DFT results

[HSE06+D3] monoclinic Sc2BiSbTe6 (Cm): volume of the unit cell (Z = 2) = 645.8 Å³, volume per atom = 32.29 Å³
[HSEsol] CaZrGeO5 (P-1): unit cell volume = 208.0 Å³, number of formula units Z = 2, volume per atom = 13.00 Å³
[DFT-HSE06] rhombohedral LiCa2AgCl6 (R3): volume of the unit cell (hexagonal axes, Z = 3) = 750.8 Å³
[DFT-r2SCAN] cubic U3Ni3As4 (I-43d): unit cell volume = 724.4 Å³, number of atoms in the cell = 40
[DFT-r2SCAN] orthorhombic Ba2Te2SeS3 (Fmm2): cell volume V = 941.4 Å³, number of formula units Z = 4, volume per atom = 29.42 Å³
[r²SCAN+rVV10] monoclinic PtSeS (C2/m): unit-cell volume = 256.4 Å³, number of atoms in the cell = 12
[MACE-MPA-0 (machine-learned potential)] orthorhombic Y4CuAuZn2 (Pmm2): cell volume V (8 atoms) = 181.7 Å³
[PBE+D3(BJ)] tetragonal CaSrF4 (P4/nmm): conventional cell volume = 194.6 Å³, number of formula units Z = 2
[MACE-MPA-0 (machine-learned potential)] tetragonal ZrPS (P4/nmm): unit cell volume (6 atoms) = 99.87 Å³
[DFT-PBE] orthorhombic BaSrRu2O6 (Amm2): volume of the conventional unit cell = 258.5 Å³, number of formula units Z = 2
[DFT (LDA)] orthorhombic TaMo (Cmmm): volume of the conventional unit cell = 64.10 Å³, number of formula units Z = 2
[DFT-r2SCAN] ZrSiO4 (P21): unit cell volume (12 atoms) = 120.5 Å³
[DFT-PBEsol] tetragonal Ta3In (P4/mmm): volume of the conventional unit cell (Z = 1) = 73.44 Å³
[r²SCAN+D3(BJ)] Po6Bi5AsSe3 (Cm): unit-cell volume = 999.5 Å³, number of atoms in the cell = 30
[SG4] orthorhombic Ca2MgCdO4 (Cmmm): unit-cell volume (16 atoms) = 198.9 Å³, volume per atom = 12.43 Å³
[DFT-HSE06] KCuTe (P63/mmc): volume of the conventional unit cell = 175.7 Å³, number of formula units Z = 2